LiZrPdAl [#216], Hf_{Zr} center, 1 of 8 replaced
functional: r2SCAN
theoretical widest DOS gap near the Fermi level E_F: 0.893 eV
theoretical E_LUMO − E_HOMO: 0.893 eV